Simulation summary

[DFT-r2SCAN] Ge₃N₄ (germanium nitride) (P31c, no. 159), at T = 600 K: lattice thermal conductivity within one 100 nm grain (a) = 7.2 W/(m K), lattice thermal conductivity within one 100 nm grain (b) = 7.2 W/(m K), lattice thermal conductivity within one 100 nm grain (c) = 14 W/(m K)
[r2SCAN+rVV10 with HSE06 band edges] P21/c La2Si2O7(011) on R3m MoS2(0001): valence offset (film less substrate) = -0.24 eV, conduction offset (film less substrate) = 5.30 eV
[DFT-r2SCAN] B₂₄K₃Lu (Amm2, no. 38): permittivity at 633 nm (ε1) = 5.0, permittivity at 633 nm (ε2) = 1.2
[r2SCAN with HSE06 band edges] Cu2InAlS4 (I-42m), N on S's site (remark: further charges may be stable): transition level above valence band (0/-1) = 0.67 eV, transition level below conduction band (0/-1) = 1.09 eV
[r2SCAN+rVV10] (100) Cd₃Na surface (Fm3̄m, no. 225): work function = 3.20 eV
[DFT-r2SCAN] Nb₅Ti (Cmmm, no. 65): width of the hyperbolic range of photon energy = 0.00 eV, chroma C* = 2, lightness L* = 77.8, redness a* = 2, yellowness b* = -1, least plasma energy over polarisations = 5.89 eV
[DFT-r2SCAN] Cu₃LaSi₂ (C2/m, no. 12): resistivity times mean free path along worst axis = 32.8 ×10⁻¹⁶ Ω m²
[DFT-HSE06] Sr-gehlenite (Al₂O₇SiSr₂) (Cmm2, no. 35): calculated band gap = 5.84 eV; vs expt.: Al2O7SiSr2 (tetragonal, P-421m): optical gap = 5.72 eV (powder, host absorption edge, undoped, diffuse reflectance)
[r2SCAN+rVV10] BrPuSe (Pmmn, no. 59): energy above hull = 50 meV/atom, cohesive energy = 4.51 eV/atom, density = 6.92 g/cm³, formation energy with spin-orbit coupling = -1.853 eV/atom
[r2SCAN with spin–orbit coupling] CrPt9Ga2 (P4/mmm): orbital moments (spins along c, Cr) = 0.099 μB
[DFT-r2SCAN] MnSi₂W₄ (C2/m, no. 12): formation energy = 0.02 eV per atom
[DFT-r2SCAN] CoNdSb₂ (P4/nmm, no. 129): formation energy = -0.69 eV per atom